{"compound": "KRb2F3", "space_group": "I4/mmm, no. 139", "method": "HSE06", "cell volume [Å³]": 357.7, "number of atoms in the cell": 12}
{"compound": "ZnIn2SnO6", "space_group": "P-3m1, no. 164", "method": "r2SCAN+rVV10", "conventional cell volume [Å³]": 118.9, "number of formula units Z": 1}